With DFT-r2SCAN, we obtain for Ti$_8$CO$_3$ (C2/m, monoclinic) a wavelength (dip in reflectance) of 430 nm and a reflectance (dip in reflectance) of 44 %.
With r²SCAN+rVV10, we obtain for FrEuBi (P4/nmm, tetragonal) a mean electron effective mass of 0.29 m_e.
Calculations on CdZn2Be2S5 (P21) with DFT-HSE06 yield a calculated band gap of 3.98 eV.
With DFT-r2SCAN, we obtain for the (001) surface of NiPt$_2$ (I4/mmm, tetragonal) (terminated by Pt over Ni) a surface energy of 1.81 J/m2.
Calculations on CaIn2S4 (I-4) with r²SCAN+rVV10 yield a formation energy of -1.17 eV/atom.
With DFT-r2SCAN, we obtain for SrZrPt$_2$Ga$_2$ (P$\bar{3}$m1, trigonal) a mean Bader basin volume (Sr) of 19.7 Å³, a mean Bader basin volume (Zr) of 13.4 Å³, a mean Bader basin volume (Pt) of 28.2 Å³ and a mean Bader basin volume (Ga) of 17.8 Å³.
Calculations on RhPt$_6$Ga (Fmmm, orthorhombic) with DFT-r2SCAN yield a bulk modulus of 252 GPa.
With DFT (LDA), we obtain for Hf$_2$TiSSe$_5$ (Cm, monoclinic) a calculated band gap of 0.00 eV.
Calculations on monoclinic FeGe with DFT-r2SCAN yield an elastic constant (C44) of 61.4 GPa, an elastic constant (C55) of 65.2 GPa, an elastic constant (C66) of 59.8 GPa, an elastic constant (C15) of 1.1 GPa, an elastic constant (C25) of 24.5 GPa and an elastic constant (C35) of -9.9 GPa.
With DFT-r2SCAN, we obtain for Sr$_3$La$_2$UN$_6$ (C2/m, monoclinic) a r2SCAN gap without the coupling of 1.39 eV.
Calculations on chalcopyrite CuInS$_2$ (I$\bar{4}$2d, tetragonal) (+3% biaxial strain in (001), no Poisson relaxation) with SOGGA yield an energy relative to the unstrained cell of 16.91 meV/atom and a mean in-plane stress, positive in tension of 4.297 GPa.
With DFT-r2SCAN, we obtain for the (001) surface of tetragonal Ru$_2$Sn$_3$ (terminated by half a layer of Ru over 2 Sn) an outer atoms move out from slab middle (Ru) of -0.37 Å.